Simulation summary

[r2SCAN meta-GGA] TaNbWMo (Cmmm): cell volume V (16 atoms) = 268.3 Å³, volume per atom = 16.77 Å³
[r²SCAN+rVV10] Ca4PbTe5 (I4/mmm): unit cell volume (20 atoms) = 650.2 Å³, volume per atom = 32.51 Å³
[r2SCAN meta-GGA] LiMgCdAlO4 (Pc): conventional cell volume = 189.4 Å³, number of atoms in the cell = 16
[rigid-ion Morse (force field)] Sc2SnGeO7 (Cm) (remark: doubtful: it relaxed to a cell whose proportions differ from the given one's by over 8%): unit cell volume (22 atoms) = 306.1 Å³, volume per atom = 13.91 Å³
[r²SCAN+U+rVV10] TlYVCl6 (P-31c): conventional cell volume (Z = 2) = 527.2 Å³, volume per atom = 29.29 Å³
[PET-OMat-S (machine-learned potential)] Cu2ZnSnS2Te2 (Fmm2): volume of the unit cell (32 atoms) = 788.8 Å³
[PET-OMat-S (machine-learned potential)] La4PtNi2Pd (Pmm2): conventional cell volume = 195.2 Å³, number of atoms in the cell = 8
[DFT (PBE)] ordered LiGa0.5Al0.5S2 (I-4): cell volume V = 325.0 Å³, number of atoms in the cell = 16, volume per atom = 20.31 Å³
[DFT (PBEsol)] Y3LuZn4P4O4 (Pm): volume of the conventional unit cell = 254.2 Å³, number of atoms in the cell = 16
[r2SCAN meta-GGA] FeBeGe (I4mm): cell volume (6 atoms) = 63.00 Å³
[r²SCAN+rVV10] Ca2PBr (R-3m): unit-cell volume (hexagonal axes) = 319.9 Å³, number of atoms in the cell = 12, volume per atom = 26.66 Å³
[DFT (PBE)] Zr3MoC4 (C2/m): unit cell volume = 196.6 Å³, number of atoms in the cell = 16
[r²SCAN+rVV10] InZr2Te4 (P-3m1): unit cell volume (Z = 1) = 211.5 Å³, volume per atom = 30.22 Å³
[MACE-MPA-0 (machine-learned potential)] GaBNSb (Pmn21): unit cell volume = 122.8 Å³, number of formula units Z = 2
[r²SCAN+D3(BJ)] Hg2MgTe3 (I4/mmm): volume of the unit cell (12 atoms) = 327.3 Å³, volume per atom = 27.28 Å³
[PET-OMat-S (machine-learned potential)] SFRO (I4/m): unit cell volume = 258.0 Å³, number of formula units Z = 2
[SevenNet-0 (machine-learned potential)] Sc3Zr (P63/mmc): unit-cell volume = 190.9 Å³, number of atoms in the cell = 8
[PET-MAD-S 1.6 (machine-learned potential)] B5As3Sb2 (C2): unit cell volume = 306.6 Å³, number of formula units Z = 2
[DFT-LDA] L12 YAl3 (Pm-3m): cell volume = 73.12 Å³, number of formula units Z = 1, volume per atom = 18.28 Å³
[PET-OMat-S (machine-learned potential)] Cr5Al (P4/mmm): volume of the unit cell = 74.96 Å³, number of atoms in the cell = 6
[DFT (PBE)] Lu7Pd2Te2 (Imm2): cell volume = 568.3 Å³, number of atoms in the cell = 22
[PET-OMat-S (machine-learned potential)] TiV2Cr (P4/mmm): conventional cell volume (Z = 1) = 55.34 Å³
[r2SCAN meta-GGA] Y2O2(O2) (C2/m): volume of the conventional unit cell = 154.2 Å³, number of formula units Z = 2
[DFT (PBEsol)] CdSbSnBr (Pmmn): unit-cell volume (Z = 2) = 218.9 Å³